Calculated properties

Task: estimate the r²SCAN+rVV10 result for LiCdBSe3 (Cc).
Answer: cell volume 546.5 Å³ and number of atoms in the cell 24

Q: What does DFT (r2SCAN) give for Ca5Pd2Au (I4/mcm)?
A: The volume of the conventional unit cell is 851.8 Å³ and the number of formula units Z is 4.